Calculated properties

BiHgTeI (P3m1) / DFT-HSE06 / theoretical E_g: 1.58 eV
Na2CaMoF8 (Pmmm) / r2SCAN+U / cell volume per atom: 12.4 Å³/atom